r2SCAN+rVV10 gives Nb3Cu (#65) a unit cell volume (Z = 2) of 132.9 Å³.
PET-MAD-S 1.6 (machine-learned potential) predicts that Zr5Zn4Al (#123) has a conventional cell volume (Z = 1) of 185.0 Å³.
r2SCAN meta-GGA gives Sr2Ru2GeN (Immm) a unit-cell volume of 252.1 Å³, a number of atoms in the cell of 12 and a volume per atom of 21.01 Å³.
PBEsol+D3 gives AsOF (P-1) a unit cell volume (Z = 2) of 84.11 Å³ and a volume per atom of 14.02 Å³.
r2SCAN meta-GGA predicts that VCr7Fe (Fmm2) has a unit cell volume of 414.5 Å³ and a number of formula units Z of 4.
r2SCAN meta-GGA gives strontium bromate (Sr(BrO3)2) (#43) a unit cell volume (Z = 8) of 1169 Å³.
HSE06 hybrid DFT gives cubic monocalcium silicate perovskite (#221) a unit cell volume of 45.40 Å³, a number of atoms in the cell of 5 and a volume per atom of 9.080 Å³.
PET-OMAD-S (machine-learned potential) gives WCu (#129) a volume of the conventional unit cell (4 atoms) of 55.45 Å³.